Calculated properties

With r²SCAN, we obtain for SrRuZnGa2 [P4/mmm] an ε_2 at 3 eV excluding the intraband (Drude) term of 15 and an ε_2 at 5 eV excluding the intraband (Drude) term of 8.6.
With r²SCAN, we obtain for Y2CuZn [Fm-3m] an ε_2 at 3 eV excluding the intraband (Drude) term of 9.1 and an ε_2 at 5 eV excluding the intraband (Drude) term of 6.2.
Calculations on Ti2S [Pnma] with r²SCAN yield an ε_2 at 3 eV excluding the intraband (Drude) term of 16 and an ε_2 at 5 eV excluding the intraband (Drude) term of 7.8.
Calculations on ZrIrGe [Pnma] with r²SCAN yield an ε_2 at 0.5 eV excluding the intraband (Drude) term of 22, an ε_2 at 0.75 eV excluding the intraband (Drude) term of 13, an ε_2 at 1 eV excluding the intraband (Drude) term of 14, an ε_2 at 1.25 eV excluding the intraband (Drude) term of 26, an ε_2 at 1.5 eV excluding the intraband (Drude) term of 25 and an ε_2 at 2 eV excluding the intraband (Drude) term of 21.
With r²SCAN, we obtain for DyPtGa [Pnma] an ε_2 at 3 eV excluding the intraband (Drude) term of 11 and an ε_2 at 5 eV excluding the intraband (Drude) term of 7.7.
Calculations on Pd4Pt4Bi [I4/mmm] with r²SCAN yield an ε_2 at 0.5 eV excluding the intraband (Drude) term of 115, an ε_2 at 0.75 eV excluding the intraband (Drude) term of 81, an ε_2 at 1 eV excluding the intraband (Drude) term of 57, an ε_2 at 1.25 eV excluding the intraband (Drude) term of 46, an ε_2 at 1.5 eV excluding the intraband (Drude) term of 38 and an ε_2 at 2 eV excluding the intraband (Drude) term of 24.
Calculations on SrNi2In [R3m] with r²SCAN yield an ε_2 at 0.5 eV excluding the intraband (Drude) term of 20, an ε_2 at 0.75 eV excluding the intraband (Drude) term of 53, an ε_2 at 1 eV excluding the intraband (Drude) term of 47, an ε_2 at 1.25 eV excluding the intraband (Drude) term of 32, an ε_2 at 1.5 eV excluding the intraband (Drude) term of 22 and an ε_2 at 2 eV excluding the intraband (Drude) term of 15.
With r²SCAN, we obtain for Sc4RhAgAu2 [R-3m] an ε_2 at 3 eV excluding the intraband (Drude) term of 8.3 and an ε_2 at 5 eV excluding the intraband (Drude) term of 8.3.
Calculations on PdGaO2 [R-3m] with r²SCAN yield an ε_2 at 3 eV excluding the intraband (Drude) term of 2.3 and an ε_2 at 5 eV excluding the intraband (Drude) term of 2.6.
With r²SCAN, we obtain for Nb2MoRh [P4/mmm] an ε_2 at 0.5 eV excluding the intraband (Drude) term of 63, an ε_2 at 0.75 eV excluding the intraband (Drude) term of 52, an ε_2 at 1 eV excluding the intraband (Drude) term of 45, an ε_2 at 1.25 eV excluding the intraband (Drude) term of 44, an ε_2 at 1.5 eV excluding the intraband (Drude) term of 43 and an ε_2 at 2 eV excluding the intraband (Drude) term of 46.
Calculations on Mg3Fe3O8 [R-3m] with r2SCAN+U yield an ε_2 at 0.5 eV excluding the intraband (Drude) term of 7.0, an ε_2 at 0.75 eV excluding the intraband (Drude) term of 0.53, an ε_2 at 1 eV excluding the intraband (Drude) term of 0.60, an ε_2 at 1.25 eV excluding the intraband (Drude) term of 3.4, an ε_2 at 1.5 eV excluding the intraband (Drude) term of 2.4 and an ε_2 at 2 eV excluding the intraband (Drude) term of 1.2.
With r²SCAN, we obtain for ScSn [Pnma] an ε_2 at 3 eV excluding the intraband (Drude) term of 15 and an ε_2 at 5 eV excluding the intraband (Drude) term of 12.
Calculations on MgCu4In [F-43m] with r²SCAN yield an ε_2 at 3 eV excluding the intraband (Drude) term of 9.7 and an ε_2 at 5 eV excluding the intraband (Drude) term of 4.5.
With r²SCAN, we obtain for HfNi2ZnSb2 [I-42d] an ε_2 at 0.5 eV excluding the intraband (Drude) term of 3.0, an ε_2 at 0.75 eV excluding the intraband (Drude) term of 8.1, an ε_2 at 1 eV excluding the intraband (Drude) term of 10, an ε_2 at 1.25 eV excluding the intraband (Drude) term of 15, an ε_2 at 1.5 eV excluding the intraband (Drude) term of 18 and an ε_2 at 2 eV excluding the intraband (Drude) term of 17.
Calculations on SrPt3Si2 [P63/mmc] with r²SCAN yield an ε_2 at 3 eV excluding the intraband (Drude) term of 7.9 and an ε_2 at 5 eV excluding the intraband (Drude) term of 6.6.
With r²SCAN, we obtain for Pd4BiAs [C2/c] an ε_2 at 0.5 eV excluding the intraband (Drude) term of 79, an ε_2 at 0.75 eV excluding the intraband (Drude) term of 38, an ε_2 at 1 eV excluding the intraband (Drude) term of 30, an ε_2 at 1.25 eV excluding the intraband (Drude) term of 23, an ε_2 at 1.5 eV excluding the intraband (Drude) term of 22 and an ε_2 at 2 eV excluding the intraband (Drude) term of 18.
Calculations on Au6SiBi2 [Fm-3m] with r²SCAN yield an ε_2 at 3 eV excluding the intraband (Drude) term of 12 and an ε_2 at 5 eV excluding the intraband (Drude) term of 5.1.
With r²SCAN, we obtain for MgAu5Sb [P4/mmm] an ε_2 at 3 eV excluding the intraband (Drude) term of 7.0 and an ε_2 at 5 eV excluding the intraband (Drude) term of 4.1.
With r²SCAN, we obtain for Pt2Zn4GaAl [P-6m2] an ε_2 at 3 eV excluding the intraband (Drude) term of 19 and an ε_2 at 5 eV excluding the intraband (Drude) term of 6.0.
With r²SCAN, we obtain for AgTi2S4 [Fd-3m] an ε_2 at 0.5 eV excluding the intraband (Drude) term of 11, an ε_2 at 0.75 eV excluding the intraband (Drude) term of 11, an ε_2 at 1 eV excluding the intraband (Drude) term of 6.5, an ε_2 at 1.25 eV excluding the intraband (Drude) term of 4.8, an ε_2 at 1.5 eV excluding the intraband (Drude) term of 6.3 and an ε_2 at 2 eV excluding the intraband (Drude) term of 7.5.
With r2SCAN+rVV10, we obtain for TiSe2 [P63mc] an ε_2 at 3 eV excluding the intraband (Drude) term of 6.4 and an ε_2 at 5 eV excluding the intraband (Drude) term of 8.5.
Calculations on LaZn2Si2 [P4/mmm] with r²SCAN yield an ε_2 at 0.5 eV excluding the intraband (Drude) term of 22, an ε_2 at 0.75 eV excluding the intraband (Drude) term of 29, an ε_2 at 1 eV excluding the intraband (Drude) term of 29, an ε_2 at 1.25 eV excluding the intraband (Drude) term of 32, an ε_2 at 1.5 eV excluding the intraband (Drude) term of 36 and an ε_2 at 2 eV excluding the intraband (Drude) term of 25.
Calculations on Sr2Au5Ge [I4mm] with r²SCAN yield an ε_2 at 0.5 eV excluding the intraband (Drude) term of 59, an ε_2 at 0.75 eV excluding the intraband (Drude) term of 51, an ε_2 at 1 eV excluding the intraband (Drude) term of 42, an ε_2 at 1.25 eV excluding the intraband (Drude) term of 26, an ε_2 at 1.5 eV excluding the intraband (Drude) term of 16 and an ε_2 at 2 eV excluding the intraband (Drude) term of 13.
With r²SCAN, we obtain for Pd2Zn [P-3m1] an ε_2 at 0.5 eV excluding the intraband (Drude) term of 36, an ε_2 at 0.75 eV excluding the intraband (Drude) term of 54, an ε_2 at 1 eV excluding the intraband (Drude) term of 51, an ε_2 at 1.25 eV excluding the intraband (Drude) term of 39, an ε_2 at 1.5 eV excluding the intraband (Drude) term of 25 and an ε_2 at 2 eV excluding the intraband (Drude) term of 17.